AM05 run on AlPtLaGe (Cmcm), -1% [010] uniaxial strain finished: density of states within about 0.2 eV of the Fermi level = 0.620 states/eV per atom
MS1 run on ditantalum carbide (I4/mcm), constrained to the Mn2C lattice finished: density of states within about 0.2 eV of the Fermi level = 0.233 states/eV per atom